With r2SCAN shifted to the HSE06 gap, we obtain for Gd2O2(SeO4) (space group I-42m) a refractive index at 589 nm (across c) of 1.92 and a refractive index at 589 nm (along c) of 1.90.
Calculations on C15H6BrNO3 (space group P-1) with r2SCAN+rVV10 yield a field gradient Vzz (N) of -7.71 ×10²¹ V/m², a field gradient's asymmetry (N) of 0.11, a quadrupole coupling size (N) of 3.81 MHz, a highest NQR line (N) of 2.96 MHz, a field gradient Vzz (Br) of 78.1 ×10²¹ V/m² and a field gradient's asymmetry (Br) of 0.15.
With r2SCAN+U, we obtain for MgV2O4 (space group P-1) a magnetic moment of 0.00 μB/atom.
With mBEEF, we obtain for MnGa2Al6 (space group P-62m) a formation energy of -0.06 eV/atom.
Calculations on Y3AsS (space group P2_1/m) with PET-MAD-S 1.6 (machine-learned potential) yield a lowest optical phonon at the zone centre (negative if imaginary) of 72.74 cm⁻¹.
With r2SCAN+rVV10, we obtain for RbMnPaS3 (space group Cmcm) a band centre from the Fermi level (filled shells, Pa 5f) of -1.35 eV, an electrons per atom (filled shells, S 3p) of 4.7 and a band centre from the Fermi level (filled shells, S 3p) of -4.24 eV.
With DFT-PBEsol, we obtain for LaPdNiZn (space group R3m) (remark: without LO-TO splitting) a highest zone-center phonon of 228 cm-1.
With WC, we obtain for Sc4CdCu2Zn (space group R-3m) a density of states within about 0.2 eV of the Fermi level of 0.898 states/eV per atom.
Calculations on RaRhF5 (space group Immm) with r2SCAN shifted to the HSE06 gap yield a theoretical onset above band gap of 0.29 eV, an onset of direct absorption at 10 per μm of 6.98 eV, a direct absorption at 589 nm of 0.00 per μm and an efficiency of an ideal solar cell 0.5 μm thick by direct absorption of 8.0 %.
Calculations on V2TiSi2C5 (space group P3m1) with DFT (r2SCAN) yield a volume of 11.3 Å³/atom.
With DFT (r2SCAN), we obtain for Sc3P2 (space group Pnma) a plasma frequency of 2.00 eV, a rms Fermi velocity of 2.01 ×10⁵ m/s, a resistivity times mean free path of 26.6 ×10⁻¹⁶ Ω m², a lowest plasma frequency of 1.60 eV, a highest plasma frequency of 2.39 eV and a resistivity times mean free path along best axis of 18.4 ×10⁻¹⁶ Ω m².
Calculations on a fluorine self-interstitial (F(i)) in ZnAu2F8 (space group P2_1/c) (in the growth limit that most favours this defect) with r2SCAN with HSE06 band edges yield a formation energy with Fermi level at valence band top (charge 0) of 1.83 eV and a formation energy with Fermi level at valence band top (charge -1) of 3.94 eV.
With DD-r2SCANH, we obtain for C2H9N4O4As (space group Cc) a theoretical smallest direct gap of 8.674 eV.
With PBEsol+DMFT, we obtain for PdSnBiSb (space group Pm) (in the unit cell of NiSnBiSb) a largest lasting moment of a d shell in the paramagnet of 0.006 μB, a largest instantaneous moment of a d shell of 0.742 μB and a mass enhancement of the quasiparticles of 1.005.
With DD-RSH-CAM, we obtain for N vacancy in MgCN2 (space group P63/mmc) a transition level above valence band (+1/0) of 5.12 eV, a transition level below conduction band (+1/0) of 1.49 eV, a transition level above valence band (0/-1) of 5.37 eV, a transition level below conduction band (0/-1) of 1.24 eV, a transition level above valence band (-1/-2) of 5.66 eV and a transition level below conduction band (-1/-2) of 0.95 eV.
With hybrid DFT (HSE06), we obtain for CaY2Te4 (space group P2/m) a theoretical band gap of 1.22 eV.
With r2SCAN+rVV10, we obtain for Ba6AuAs2N (space group P2_1/c) a mean Bader charge (Ba) of 1.17 e, a mean Bader charge (Au) of -1.42 e, a mean Bader charge (As) of -1.87 e and a mean Bader charge (N) of -1.84 e.
Calculations on Mg30CoVO32 (space group P4/mmm) with r2SCAN+U yield a mean Bader basin volume (Mg) of 4.5 Å³, a mean Bader basin volume (Co) of 8.9 Å³, a mean Bader basin volume (V) of 9.4 Å³ and a mean Bader basin volume (O) of 13.9 Å³.
Calculations on La6GeAs2Se3 (space group C2/m) with r2SCAN+rVV10 yield a width of hyperbolic range of 0.00 eV and a mean interband ε2 from 800 to 2500 nm of 2.2.
Calculations on K4OIBr (space group I4mm) with r2SCAN+rVV10 shifted to the HSE06 gap yield a theoretical onset above band gap of 0.43 eV, an onset of direct absorption at 10 per μm of 5.59 eV, a direct absorption at 589 nm of 0.00 per μm and an efficiency of an ideal solar cell 0.5 μm thick by direct absorption of 9.1 %.
Calculations on a nitrogen atom occupying an oxygen lattice site (NO) in KTaP2O6(P2O7) (space group P2_12_12_1) (Wyck. 4a, frac. coords. 0.01 0.27 0.51, most defect-favoring growth limit) with r2SCAN with HSE06 band edges yield a formation energy with Fermi level in mid gap of 1.71 eV.
Calculations on Cs2Pu2ZrS6 (space group C2/m) with r2SCAN+rVV10 shifted to the HSE06 gap yield a refractive index at long wavelengths of 2.26, an electronic permittivity of 5.09, a refractive index at 589 nm of 2.46, a birefringence at long wavelengths of 0.284, a birefringence at 589 nm of 0.484 and an onset of direct absorption at 1 per μm of 2.32 eV.
With DFT (r2SCAN), we obtain for ZrP2S6 (space group P4_2/m) a Frohlich binding (hole) of 50 meV and a Frohlich binding (electron) of 41 meV.
With DFT (r2SCAN), we obtain for Sr2Sn2AsP (space group P4mm) a resistivity at 300 K of 53.0 μΩ cm.